Crystal	Space group	Method	Remark	Result
Mn<sub>12</sub>Sc<sub>2</sub>P<sub>7</sub>	P-6	DFT (PBE)	other calculations of this phase find no net moment	total spin moment 18.98 μB/formula unit
FeCo2Pt	Pmm2	DFT (LDA)	another spin order may be lower	total spin moment 6.09 μB/formula unit
SnHgBaTe<sub>4</sub>	I222	r2SCAN+rVV10	-	net magnetic moment per formula unit 0.00 μB
NiVCaAs<sub>2</sub>	I-4m2	DFT (PBEsol)	other calculations of this phase find no net moment	total spin moment 0.99 μB/formula unit
alpha-Zr<sub>2</sub>N<sub>2</sub>S	-	DFT (PBE)	-	magnetic moment 0.00 μB per formula unit
GaSrH<sub>5</sub>	Pnma	DFT (r2SCAN)	-	net magnetic moment per formula unit 0.00 μB
AuFePd<sub>2</sub>	P4/mmm	MN15-L	-	total spin moment 3.81 μB/formula unit
Cr<sub>3</sub>Sn<sub>2</sub>Se<sub>8</sub>	C2/m	WC	other calculations of this phase find no net moment	magnetic moment 8.07 μB/formula unit
Pb3YbSn2S8	P1	r2SCAN+rVV10	-	net magnetic moment 0.00 μB per formula unit
BaSeS<sub>2</sub>	P-42<sub>1</sub>m	DFT (PBE)	-	net moment per formula unit 0.00 μB
RhPdAl2	Fm-3m	DFT (PBEsol)	-	magnetic moment 0.00 μB/formula unit
HfMgF<sub>6</sub>	Fm-3m	r2SCAN+rVV10	-	net magnetic moment per formula unit 0.00 μB
CoPtAl2	P21	PBEsol+SOC	another spin order may be lower	magnetic moment per formula unit 0.65 μB
AcTe	Fm-3m	r2SCAN+rVV10	-	magnetic moment per formula unit 0.00 μB
Y8Zn2S	C2/m	DFT (r2SCAN)	-	net moment 0.00 μB/formula unit
AgSiAsTe	I2<sub>1</sub>2<sub>1</sub>2<sub>1</sub>	r2SCAN+rVV10	-	net magnetic moment per formula unit 0.00 μB
Sr2VH6	P-3m1	DFT (PBE)	-	total magnetic moment 0.00 μB/formula unit
CdCu<sub>5</sub>Ba<sub>6</sub>Li<sub>5</sub>Ge<sub>4</sub>Si<sub>2</sub>S<sub>24</sub>	P1	DFT (r2SCAN)	-	total magnetic moment 0.00 μB per formula unit
La3ScO	Pm-3m	DFT (r2SCAN)	-	magnetic moment 0.00 μB per formula unit
Rb<sub>2</sub>O	Pnma	r2SCAN+rVV10	-	total spin moment 0.00 μB per formula unit
MnNb3S6	P6322	DFT (r2SCAN)	-	net magnetic moment 4.29 μB per formula unit
α-MoMnO<sub>4</sub>	-	r2SCAN0	in its own antiferromagnetic order	net moment per formula unit 0.00 μB
Sn<sub>2</sub>MoSe<sub>6</sub>	C2/m	rev-vdW-DF2	not the ground state	magnetic moment 0.60 μB per formula unit
scheelite-type AgTcO4	I41/a	DFT (r2SCAN)	-	net moment 0.00 μB/formula unit